When rock-salt LiF(100) covered by monoclinic HfS<sub>3</sub>(001) is calculated with r²SCAN+rVV10, the ideal work of separation (W<sub>sep</sub>) is 0.25 J m⁻², the smallest cross-interface atomic separation is 3.17 angstrom and the potential step due to the interface dipole is -0.04 eV.
We ran r²SCAN+rVV10 on monoclinic Ta<sub>2</sub>O<sub>5</sub>(100) covered by tetragonal MoO<sub>2</sub>(101) (remark: this method failed a lab check: work of separation) and found that its ideal work of separation (W<sub>sep</sub>) is 2.77 J m⁻².
We ran r²SCAN+rVV10 on cubic Cs<sub>2</sub>TeCl<sub>6</sub>(100) covered by tetragonal BiOF(001) and found that its ideal work of separation (W<sub>sep</sub>) is 0.20 J m⁻², its smallest cross-interface atomic separation is 3.13 angstrom and its potential step due to the interface dipole is 0.30 eV.
When Pnma LaBO3(100) on Pnma Sr2Si(001) is calculated with r²SCAN+rVV10, the ideal work of separation (W<sub>sep</sub>) is 1.42 J m⁻², the smallest cross-interface atomic separation is 2.44 angstrom and the potential step due to the interface dipole is 0.0546 eV.
When orthorhombic Ta<sub>3</sub>N<sub>5</sub>(110) covered by monoclinic ScAl<sub>3</sub>N<sub>4</sub>(010) [wurtzite (11-20)] is calculated with r²SCAN+rVV10, the ideal work of separation (W<sub>sep</sub>) is 2.01 J m⁻², the smallest cross-interface atomic separation is 1.98 angstrom and the potential step due to the interface dipole is -0.61 eV.
When hexagonal BN(0001) covered by β-W(100) is calculated with r²SCAN+rVV10 (remark: this method failed a lab check: work of separation), the ideal work of separation (W<sub>sep</sub>) is 0.54 J m⁻².
When Pm-3m RuAl(100) on P63/mmc AuSn(10-11) is calculated with r²SCAN+rVV10, the ideal work of separation (W<sub>sep</sub>) is 3.95 J m⁻², the smallest cross-interface atomic separation is 2.61 angstrom and the contact potential difference is 0.25 eV.
We ran r²SCAN+rVV10 on cubic GaP(111)A covered by trigonal BaMg<sub>2</sub>P<sub>2</sub>(0001), lattice match 3 and found that its ideal work of separation (W<sub>sep</sub>) is 1.21 J m⁻², its smallest cross-interface atomic separation is 2.56 angstrom and its potential step due to the interface dipole is -0.945 eV.